Computed values

Crystal  Symmetry  Functional  Result
Nb5CN4  P-6m2  PBEsol  conventional cell volume 107.6 Å³; number of atoms in the cell 10
LaY2Al4  Immm  r²SCAN  conventional cell volume (Z = 2) 359.4 Å³; volume per atom 25.67 Å³
CuGe3  P-3m1  r²SCAN  conventional cell volume 1600 Å³; number of formula units Z 20
CClN  Pmmn  HSE06+D3  conventional cell volume 129.1 Å³; number of atoms in the cell 6
AuAl4Si  P4/mmm  PBEsol  conventional cell volume 107.3 Å³; number of atoms in the cell 6
B3PAsSb  P3m1  PET-MAD-S 1.6 (machine-learned potential)  conventional cell volume (6 atoms) 86.39 Å³; volume per atom 14.40 Å³
MgCO3  Pnma  PBE  conventional cell volume 198.6 Å³; number of formula units Z 4
Cd4MgIn3  R-3m  HSE06  conventional cell volume (hexagonal axes) 587.3 Å³; number of formula units Z 3
Ti2NiAl2  R3m  SevenNet-0 (machine-learned potential)  conventional cell volume (hexagonal axes) 229.6 Å³; number of atoms in the cell 15
Sr5Si3  I4/mcm  PET-OMat-S (machine-learned potential)  conventional cell volume (Z = 4) 1041 Å³
wurtzite GaP  P63mc  revPBE+D3(BJ)  conventional cell volume 81.49 Å³; number of atoms in the cell 4
Cd3Be3S2Se4  P3m1  SevenNet-0 (machine-learned potential)  conventional cell volume (12 atoms) 265.1 Å³
HfZrZn12In2  I4/mmm  MACE-MPA-0 (machine-learned potential)  conventional cell volume (32 atoms) 551.9 Å³
ScNiGa2  Cmcm  PET-OMat-S (machine-learned potential)  conventional cell volume (16 atoms) 251.7 Å³; volume per atom 15.73 Å³
Ca4SnSeS4  I4/m  r²SCAN  conventional cell volume 482.8 Å³; number of formula units Z 2
InAlPSb  R3m  PBEsol  conventional cell volume (hexagonal axes) 651.9 Å³; number of formula units Z 6; volume per atom 27.16 Å³